Calculations on NbIr8 (I4/mmm) with r2SCAN yield a Drude plasma frequency of 5.63 eV, a root mean square (RMS) electron velocity on the Fermi surface of 4.86 ×10⁵ m/s, a ρ_0 × λ of 8.54 ×10⁻¹⁶ Ω m², a smallest principal plasma frequency of 5.28 eV, a largest principal value of ω_p of 6.29 eV and a resistivity scaling figure of merit ρλ for the best axis of 6.77 ×10⁻¹⁶ Ω m². With r2SCAN, we obtain for Y2RuAl3 (R-3m) a Drude plasma frequency of 4.00 eV, a root mean square (RMS) electron velocity on the Fermi surface of 4.26 ×10⁵ m/s, a ρ_0 × λ of 13.8 ×10⁻¹⁶ Ω m², a smallest principal plasma frequency of 3.90 eV, a largest principal value of ω_p of 4.05 eV and a resistivity scaling figure of merit ρλ for the best axis of 13.7 ×10⁻¹⁶ Ω m². With r2SCAN, we obtain for SrSc2In3 (P4/mmm) a Drude plasma frequency of 3.26 eV, a root mean square (RMS) electron velocity on the Fermi surface of 3.81 ×10⁵ m/s, a ρ_0 × λ of 20.9 ×10⁻¹⁶ Ω m², a smallest principal plasma frequency of 2.05 eV, a largest principal value of ω_p of 3.71 eV and a resistivity scaling figure of merit ρλ for the best axis of 16.4 ×10⁻¹⁶ Ω m². Calculations on Y3AlSe2 (Immm) with r²SCAN+rVV10 yield a Drude plasma frequency of 2.79 eV, a root mean square (RMS) electron velocity on the Fermi surface of 6.10 ×10⁵ m/s, a ρ_0 × λ of 39.0 ×10⁻¹⁶ Ω m², a smallest principal plasma frequency of 2.53 eV, a largest principal value of ω_p of 2.97 eV and a resistivity scaling figure of merit ρλ for the best axis of 33.4 ×10⁻¹⁶ Ω m². Calculations on Ca3CuGa2 (Pnma) with r2SCAN yield a Drude plasma frequency of 2.46 eV, a root mean square (RMS) electron velocity on the Fermi surface of 3.05 ×10⁵ m/s, a ρ_0 × λ of 27.1 ×10⁻¹⁶ Ω m², a smallest principal plasma frequency of 1.89 eV, a largest principal value of ω_p of 3.31 eV and a resistivity scaling figure of merit ρλ for the best axis of 16.3 ×10⁻¹⁶ Ω m². With r2SCAN, we obtain for Zr2Ni3Si4 (Cmce) a Drude plasma frequency of 3.08 eV, a root mean square (RMS) electron velocity on the Fermi surface of 3.76 ×10⁵ m/s, a ρ_0 × λ of 20.8 ×10⁻¹⁶ Ω m², a smallest principal plasma frequency of 2.35 eV, a largest principal value of ω_p of 3.54 eV and a resistivity scaling figure of merit ρλ for the best axis of 15.2 ×10⁻¹⁶ Ω m². Calculations on Tm2MgGe2 (P4/mbm) with r2SCAN yield a Drude plasma frequency of 2.81 eV, a root mean square (RMS) electron velocity on the Fermi surface of 5.29 ×10⁵ m/s, a ρ_0 × λ of 34.0 ×10⁻¹⁶ Ω m², a smallest principal plasma frequency of 2.46 eV, a largest principal value of ω_p of 3.40 eV and a resistivity scaling figure of merit ρλ for the best axis of 23.2 ×10⁻¹⁶ Ω m². With r2SCAN, we obtain for Pt13In9 (C2/m) a Drude plasma frequency of 3.39 eV, a root mean square (RMS) electron velocity on the Fermi surface of 4.87 ×10⁵ m/s, a ρ_0 × λ of 22.7 ×10⁻¹⁶ Ω m², a smallest principal plasma frequency of 2.70 eV, a largest principal value of ω_p of 3.95 eV and a resistivity scaling figure of merit ρλ for the best axis of 17.3 ×10⁻¹⁶ Ω m². Calculations on Sc4RuAl (F-43m) with r2SCAN yield a Drude plasma frequency of 1.13 eV, a root mean square (RMS) electron velocity on the Fermi surface of 0.99 ×10⁵ m/s and a ρ_0 × λ of 42.2 ×10⁻¹⁶ Ω m². Calculations on Ca6Pd3Cu (P21/m) with r2SCAN yield a Drude plasma frequency of 2.27 eV, a root mean square (RMS) electron velocity on the Fermi surface of 3.32 ×10⁵ m/s, a ρ_0 × λ of 34.1 ×10⁻¹⁶ Ω m², a smallest principal plasma frequency of 2.04 eV, a largest principal value of ω_p of 2.40 eV and a resistivity scaling figure of merit ρλ for the best axis of 31.5 ×10⁻¹⁶ Ω m². With r2SCAN, we obtain for Eu2LuS3 (P-3m1) a Drude plasma frequency of 3.28 eV, a root mean square (RMS) electron velocity on the Fermi surface of 5.60 ×10⁵ m/s, a ρ_0 × λ of 26.4 ×10⁻¹⁶ Ω m², a smallest principal plasma frequency of 2.10 eV, a largest principal value of ω_p of 3.73 eV and a resistivity scaling figure of merit ρλ for the best axis of 20.8 ×10⁻¹⁶ Ω m². Calculations on La2Pt3GaGe4 (P-4m2) with r2SCAN yield a Drude plasma frequency of 4.54 eV, a root mean square (RMS) electron velocity on the Fermi surface of 6.57 ×10⁵ m/s, a ρ_0 × λ of 16.4 ×10⁻¹⁶ Ω m², a smallest principal plasma frequency of 2.88 eV, a largest principal value of ω_p of 5.17 eV and a resistivity scaling figure of merit ρλ for the best axis of 13.0 ×10⁻¹⁶ Ω m². With r2SCAN, we obtain for CuInCr4S8 (R3m) a Drude plasma frequency of 1.21 eV, a root mean square (RMS) electron velocity on the Fermi surface of 1.79 ×10⁵ m/s, a ρ_0 × λ of 63.9 ×10⁻¹⁶ Ω m², a smallest principal plasma frequency of 1.16 eV, a largest principal value of ω_p of 1.24 eV and a resistivity scaling figure of merit ρλ for the best axis of 62.5 ×10⁻¹⁶ Ω m². Calculations on Mn2Zn6Ga (Fmmm) with r2SCAN yield a Drude plasma frequency of 4.70 eV, a root mean square (RMS) electron velocity on the Fermi surface of 5.69 ×10⁵ m/s, a ρ_0 × λ of 13.6 ×10⁻¹⁶ Ω m², a smallest principal plasma frequency of 4.30 eV, a largest principal value of ω_p of 5.20 eV and a resistivity scaling figure of merit ρλ for the best axis of 11.0 ×10⁻¹⁶ Ω m². With r²SCAN+rVV10, we obtain for SrSb5 (C2/m) a Drude plasma frequency of 5.09 eV, a root mean square (RMS) electron velocity on the Fermi surface of 9.14 ×10⁵ m/s, a ρ_0 × λ of 18.8 ×10⁻¹⁶ Ω m², a smallest principal plasma frequency of 3.24 eV, a largest principal value of ω_p of 6.00 eV and a resistivity scaling figure of merit ρλ for the best axis of 14.6 ×10⁻¹⁶ Ω m². With r2SCAN, we obtain for tetragonal BaNi2P4 a Drude plasma frequency of 3.54 eV, a root mean square (RMS) electron velocity on the Fermi surface of 4.78 ×10⁵ m/s, a ρ_0 × λ of 19.8 ×10⁻¹⁶ Ω m², a smallest principal plasma frequency of 3.36 eV, a largest principal value of ω_p of 3.63 eV and a resistivity scaling figure of merit ρλ for the best axis of 19.3 ×10⁻¹⁶ Ω m². With r2SCAN, we obtain for AgAu7Ga2Sn2 (I4/mmm) a Drude plasma frequency of 5.16 eV, a root mean square (RMS) electron velocity on the Fermi surface of 8.44 ×10⁵ m/s, a ρ_0 × λ of 17.6 ×10⁻¹⁶ Ω m², a smallest principal plasma frequency of 3.44 eV, a largest principal value of ω_p of 5.84 eV and a resistivity scaling figure of merit ρλ for the best axis of 14.0 ×10⁻¹⁶ Ω m². Calculations on Zr4V4Ni3Ru (Amm2) with r2SCAN yield a Drude plasma frequency of 2.13 eV, a root mean square (RMS) electron velocity on the Fermi surface of 1.83 ×10⁵ m/s, a ρ_0 × λ of 22.2 ×10⁻¹⁶ Ω m², a smallest principal plasma frequency of 1.37 eV, a largest principal value of ω_p of 2.52 eV and a resistivity scaling figure of merit ρλ for the best axis of 16.7 ×10⁻¹⁶ Ω m². Calculations on chromium disulfide (CrS2) (Fd-3m) with r2SCAN yield a Drude plasma frequency of 2.26 eV, a root mean square (RMS) electron velocity on the Fermi surface of 1.99 ×10⁵ m/s, a ρ_0 × λ of 21.7 ×10⁻¹⁶ Ω m² and a spin polarization P of the electric current of 44 %. Calculations on Ti6IrP2 (P-62m) with r2SCAN yield a Drude plasma frequency of 2.42 eV, a root mean square (RMS) electron velocity on the Fermi surface of 2.19 ×10⁵ m/s, a ρ_0 × λ of 20.5 ×10⁻¹⁶ Ω m², a smallest principal plasma frequency of 1.75 eV, a largest principal value of ω_p of 3.38 eV and a resistivity scaling figure of merit ρλ for the best axis of 11.9 ×10⁻¹⁶ Ω m². Calculations on La4PdGa12 (Im-3m) with r2SCAN yield a Drude plasma frequency of 3.63 eV, a root mean square (RMS) electron velocity on the Fermi surface of 5.89 ×10⁵ m/s and a ρ_0 × λ of 23.3 ×10⁻¹⁶ Ω m². With r2SCAN, we obtain for Au2GaSn8 (C2/m) a Drude plasma frequency of 5.43 eV, a root mean square (RMS) electron velocity on the Fermi surface of 8.44 ×10⁵ m/s, a ρ_0 × λ of 15.1 ×10⁻¹⁶ Ω m², a smallest principal plasma frequency of 4.75 eV, a largest principal value of ω_p of 5.85 eV and a resistivity scaling figure of merit ρλ for the best axis of 13.8 ×10⁻¹⁶ Ω m². With r2SCAN, we obtain for LaMg4Ni2 (P42/mnm) a Drude plasma frequency of 3.37 eV, a root mean square (RMS) electron velocity on the Fermi surface of 4.22 ×10⁵ m/s, a ρ_0 × λ of 19.4 ×10⁻¹⁶ Ω m², a smallest principal plasma frequency of 2.99 eV, a largest principal value of ω_p of 4.02 eV and a resistivity scaling figure of merit ρλ for the best axis of 14.0 ×10⁻¹⁶ Ω m². With r2SCAN, we obtain for ScRh6As4 (P-6m2) a Drude plasma frequency of 2.53 eV, a root mean square (RMS) electron velocity on the Fermi surface of 2.72 ×10⁵ m/s, a ρ_0 × λ of 22.3 ×10⁻¹⁶ Ω m², a smallest principal plasma frequency of 2.46 eV, a largest principal value of ω_p of 2.66 eV and a resistivity scaling figure of merit ρλ for the best axis of 21.3 ×10⁻¹⁶ Ω m².